Calculations on monoclinic Y3ScGeBiSe2 (Pm) with DFT-HSE06 yield a volume per atom of 25.3 Å^3/atom.
Calculations on tetragonal Zn5Cu4Ti (P4/mmm) with DFT-r2SCAN yield a bare plasma frequency ω_pl of 6.18 eV, an rms Fermi velocity ⟨v_F²⟩^(1/2) of 7.80 ×10⁵ m/s, a ρ_0λ product of 10.7 ×10⁻¹⁶ Ω m², a minimum plasma frequency of 4.69 eV, a maximum plasma frequency of 6.81 eV and a product of bulk resistivity and mean free path (ρ_0λ) along the optimal axis of 9.07 ×10⁻¹⁶ Ω m².
Calculations on a Cu2SiS3(010)/GaSb(110) junction with r²SCAN+rVV10 with HSE06 band edges yield a hole barrier from Cu2SiS3 into GaSb of -0.749 eV and an electron barrier from GaSb into Cu2SiS3 of 1.14 eV.
Calculations on Au4Cu3In (C2/m) with r²SCAN+SOC yield an electronic DOS in a window of about ±0.4 eV centered on the Fermi energy of 0.284 states/eV per atom.